First-principles data

[r2SCAN] Sr4Al6O12Se [I-43m], at 300 K: frequency below which heat is carried (50%) = 98 cm-1, frequency below which heat is carried (90%) = 485 cm-1
[r2SCAN] Nd4Si2O7Se3 [I41/amd], absolute temperature 600 K: frequency below which heat is carried (50%) = 52 cm-1, frequency below which heat is carried (90%) = 206 cm-1
[r2SCAN] KSmF4 [Pnma], absolute temperature 300 K: frequency below which heat is carried (50%) = 54 cm-1, frequency below which heat is carried (90%) = 143 cm-1
[r2SCAN+U] CaNiP4O12 [C2/c], absolute temperature 300 K: frequency below which heat is carried (50%) = 51 cm-1